DFT results

We ran HSE06 on AlAsO$_{3}$ (space group R$\bar{3}$, rhombohedral) and found that its HSE06 minimum same-k energy spacing from the lowest conduction band to the next near the conduction band minimum (up to 5 eV) is 0.39 eV.
We ran HSE06 on RuSiSe (space group Pmn2$_{1}$, orthorhombic) and found that its HSE06 minimum same-k energy spacing from the lowest conduction band to the next near the conduction band minimum (up to 5 eV) is 0.19 eV.
When ordered GeSe$_{0.25}$S$_{0.75}$ (space group P$\bar{1}$, triclinic) is calculated with HSE06, the HSE06 minimum same-k energy spacing from the lowest conduction band to the next near the conduction band minimum (up to 5 eV) is 0.02 eV and the limited electron m*$_{DOS}$ (HSE06) is 0.76 m_0.